Computed values

- brannerite-type V2MgO6: r2SCAN+rVV10 enthalpy of formation -2.70 eV per atom [experiment: formation enthalpy -526.19 kcal/mol, or -2.5353 eV/atom (298 K)]
- a-Si0.39Hf0.37Al0.24O1.88: r2SCAN+rVV10 (remark: a learned potential made the glass) electronic dielectric constant 3.02, static dielectric constant 8.59
- chalcopyrite CaGeN2, neutral germanium monovacancy, Ge-rich limit: r2SCAN meta-GGA variation of the total magnetic moment 0.0 μB
- InScLu [No. 129]: r2SCAN meta-GGA cell volume per atom 25.8 Å³ per atom
- TiTlF5 [No. 62]: r2SCAN+rVV10 compression modulus 27 GPa
- Al3Sc(111) on Al-ended Ta2AlC(0001) (211 MAX structure): r2SCAN+rVV10 work of separation W_sep 2.64 J m⁻², adhesion energy W_ad (capped at twice the metal's surface energy) 2.64 J m⁻², contact angle (CA) 40.5 °, vertical distance across the interface 2.42 Å
- ordered CdTe0.25S0.75 [No. 121]: r2SCAN+rVV10 theoretical density 5.14 g cm⁻³, energy above the convex hull of competing phases 23 meV/atom, E_coh 2.83 eV per atom
- InYS3 [No. 11]: r2SCAN+rVV10 splitting of the top two valence bands 0.05 eV
- C54 TiGe2 [Fddd], -0.5% biaxial strain in the (010) plane: r2SCAN meta-GGA maximum distance from Ge to its first-shell neighbors 2.915 Å, relative change in the (010) interplanar spacing 0.131 %
- substitutional Sc on the Mo site at the MoSi2(110)/Si(001) interface, 2D concentration of 1.12×10¹⁴ atoms per cm²: r2SCAN meta-GGA (remark: another sort of site lies lower; a nearly equal site gives another shift; an idealized interface; this method failed its lab check) electron SBH 0.49 eV, hole barrier height 0.29 eV
- hexagonal WSe2(0001) covered by orthorhombic RuP2(010): r2SCAN+rVV10 work of separation W_sep 0.391 J m⁻², d_min (film–substrate) 3.32 Å, interfacial dipole 0.227 eV
- C12H12BrNO5 [P21]: r2SCAN with spin–orbit coupling VB spin splitting 8 meV, valence-band linear Rashba/Dresselhaus spin-splitting coefficient 0.10 eV Å, conduction-band spin splitting 0.00 meV
- Hf3GeO8 [Cmmm]: DFT (PBEsol) (remark: doubtful) effective mass of electrons 0.75 m_0
- CdZn6Se7 [R3m]: r2SCAN meta-GGA lowest Γ-point phonon frequency excluding acoustic modes (imaginary reported as negative) 25.55 cm-1
- TaHoCa2O6 [No. 14]: r2SCAN meta-GGA ε_inf 4.08, optical index n 2.02, linear birefringence 0.025, normal-incidence reflectance below the band gap 0.114, optical polarizability 15.7 Å³ per formula unit
- NiHgF6 [No. 148]: r2SCAN+U cell volume per atom 12.6 Å³ per atom
- cubic LiBr(100)/orthorhombic Bi2SiO5(100) heterojunction: r2SCAN+rVV10 with HSE06 band edges barrier height for holes going from LiBr to Bi2SiO5 0.740 eV, barrier height for electrons going from Bi2SiO5 to LiBr 3.14 eV
- InZnPtLa2 [No. 11]: r2SCAN meta-GGA worst-axis resistivity scaling figure of merit ρ_0 × λ 38.9 ×10⁻¹⁶ Ω m²
- Ca2IrC2 [P-3m1]: r2SCAN meta-GGA (remark: metallic, and in good metals electrons carry most of the heat) B/G 2.68, longitudinal acoustic velocity 4.85 km s⁻¹, v_t 2.42 km s⁻¹, average elastic wave velocity v_m 2.72 km s⁻¹, T_D 306 K, lower limit of lattice thermal conductivity 0.77 W/mK
- Fe4ThSb12 [No. 204]: r2SCAN meta-GGA formation energy relative to the convex hull 66 meV/atom, E_coh 3.34 eV per atom, theoretical density 8.43 g cm⁻³, formation energy E_f calculated with spin–orbit coupling (SOC) -0.092 eV per atom
- BaVO3 [Cmmm]: DFT (PBEsol) elastic-constant Debye temperature T_D 619.1 K
- CrSr2O5 [No. 12]: r2SCAN with spin–orbit coupling (remark: The undoped crystal's own electrons and holes change the coefficient by 10 μV/K or more up to 10¹⁹ per cm³ at 900 K, and the second set's often at heavier doping and lower temperature too. Those values hang on the gap, and on giving electrons and holes the same relaxation time. r2SCAN usually makes a gap too narrow. HSE06 gives these bands a gap of 2.13 eV) intrinsic conductivity per unit relaxation time (σ/τ) at T = 600 K 0.00047 ×10¹⁸ per Ω m s, intrinsic conductivity per unit relaxation time (σ/τ) at T = 900 K 0.023 ×10¹⁸ per Ω m s
- V3HfO9 [No. 9]: r2SCAN+U effective mass of electrons 1.40 m_0
- C2/m Al2O3(100) on R-3m LaCuO2(01-12): r2SCAN+rVV10 work of separation W_sep 0.929 J m⁻², d_min (film–substrate) 1.89 Å, interfacial dipole 1.05 eV